When high-temperature BaO₃Si is calculated with r²SCAN, the electronic dielectric constant is 2.84, the vibrational part of the static dielectric constant is 9.42, the optical refractive index is 1.69, the optical birefringence is 0.005, the reflectivity below the band gap is 0.065 and the high-frequency polarizability α_∞ is 7.30 Å³ per formula unit. In the lab, BaO3Si (P212121) shows a refractive index of 1.67.

When C9H8BrN3O (P-1) is calculated with r²SCAN+rVV10, the m_e* is 11.00 m_0.